{"formula": "B4Ca(221) slab", "sg": "P4/mbm, no. 127", "xc": "r2SCAN", "surface energy [J/m2]": 1.93}
{"formula": "GaN2Ti3(10-13) slab", "sg": "P63/mmc, no. 194", "xc": "r2SCAN", "surface energy [J/m2]": 2.03}
{"formula": "Ge2Ru2Tb(001) slab", "sg": "I4/mmm, no. 139", "case": "terminated by half a plane of Tb over Ge", "xc": "r2SCAN", "surface energy [J/m2]": 1.27}
{"formula": "CuLi2Sn(110) slab", "sg": "F-43m, no. 216", "xc": "r2SCAN", "surface energy [J/m2]": 0.85}
{"formula": "Ti2FeRu4RhB2", "sg": "P4/mbm", "case": "(100) surface", "xc": "r2SCAN", "surface energy [J/m2]": 2.59}
{"formula": "RhVZn(101) slab", "sg": "P4/nmm, no. 129", "case": "terminated by VZn over 2 Rh", "xc": "r2SCAN", "surface energy [J/m2]": 2.29}
{"formula": "PdSeY2(11-20) slab", "sg": "R-3m, no. 166", "case": "film thickness 7.9 Å", "xc": "HSE06", "remark": "doubtful: it includes the strain energy of another functional's geometry", "surface energy [J/m2]": 0.92}
{"formula": "BePo2Zn(103) slab", "sg": "I-42d, no. 122", "xc": "r²SCAN+rVV10", "surface energy [J/m2]": 0.56}
{"formula": "CoNb3S6(0001) slab", "sg": "P6322, no. 182", "xc": "r²SCAN+rVV10", "surface energy [J/m2]": 0.78}
{"formula": "F6HgNaRb(11-20) slab", "sg": "P312, no. 149", "case": "film thickness 8.8 Å", "xc": "HSEsol", "remark": "doubtful: it includes the strain energy of another functional's geometry", "surface energy [J/m2]": 0.03}
{"formula": "K2GeSe3", "sg": "P-1", "case": "(211) surface", "xc": "r²SCAN+rVV10", "surface energy [J/m2]": 0.23}
{"formula": "CsEuAsTe3", "sg": "P21/c", "case": "(100) surface", "xc": "r²SCAN+rVV10", "surface energy [J/m2]": 0.24}
{"formula": "D019 Al3Y(10-11) slab", "sg": "P63/mmc, no. 194", "xc": "r2SCAN", "surface energy [J/m2]": 1.38}
{"formula": "Al3Mg3N5(11-20) slab", "sg": "R3m, no. 160", "xc": "r2SCAN", "surface energy [J/m2]": 1.82}
{"formula": "AlCa2Na5O16P4(010) slab", "sg": "Cc, no. 9", "xc": "r2SCAN", "surface energy [J/m2]": 0.78}
{"formula": "LiCa7Y2BiS4F16", "sg": "I4mm", "case": "(001) surface", "xc": "r²SCAN+rVV10", "surface energy [J/m2]": 0.26}
{"formula": "Al5GaRh6(021) slab", "sg": "Cmmm, no. 65", "case": "terminated by half a plane of Ga over Rh", "xc": "r2SCAN", "surface energy [J/m2]": 2.23}
{"formula": "ZnAl2SiN4", "sg": "I-42m", "case": "(102) surface", "xc": "r2SCAN", "surface energy [J/m2]": 2.47}
{"formula": "β-NNbO(11-1) slab", "xc": "r²SCAN+rVV10", "surface energy [J/m2]": 1.57}
{"formula": "Sr2Tl(21-30) slab", "sg": "P-62m, no. 189", "xc": "r2SCAN", "remark": "perhaps lowered by a distortion", "surface energy [J/m2]": 0.49}
{"formula": "C4CuTa5(0001) slab", "sg": "P63/mmc, no. 194", "xc": "r2SCAN", "surface energy [J/m2]": 1.84}
{"formula": "BiFeO6PbTi(10-14) slab", "sg": "R3, no. 146", "xc": "r²SCAN+U", "surface energy [J/m2]": 0.99}
{"formula": "RbCrSe2", "sg": "R-3m", "case": "(11-20) surface, 5.7 Å film", "xc": "mBEEF", "remark": "doubtful: it includes the strain energy of another functional's geometry", "surface energy [J/m2]": 0.43}
{"formula": "orthorhombic perovskite O3SrZr(100) slab", "sg": "Pnma, no. 62", "case": "terminated by 2 O over SrO", "xc": "r2SCAN", "surface energy [J/m2]": 1.35}
{"formula": "YMnAl", "sg": "Imma", "case": "(001) surface", "xc": "r2SCAN", "surface energy [J/m2]": 1.49}
{"formula": "CuRu4Ta3(112) slab", "sg": "Pmmm, no. 47", "xc": "r2SCAN", "surface energy [J/m2]": 2.55}
{"formula": "GaLiO4Si(011) slab", "sg": "Imma, no. 74", "xc": "r2SCAN", "surface energy [J/m2]": 1.21}
{"formula": "RuSe2", "sg": "Pa-3", "case": "(210) surface", "xc": "r2SCAN", "surface energy [J/m2]": 1.33}
{"formula": "CsO4Re(101) slab", "sg": "Pnma, no. 62", "case": "terminated by O over O, Re, O, ReO2, 2 O and Cs", "xc": "r2SCAN", "surface energy [J/m2]": 0.22}
{"formula": "CuHf2Si4(111) slab", "sg": "Cmcm, no. 63", "xc": "r2SCAN", "surface energy [J/m2]": 1.90}
{"formula": "Ba3Cu4Si2", "sg": "Cmmm", "case": "(201) surface", "xc": "r2SCAN", "surface energy [J/m2]": 0.58}
{"formula": "GeIn2Te3(031) slab", "sg": "Imm2, no. 44", "xc": "r2SCAN", "surface energy [J/m2]": 0.23}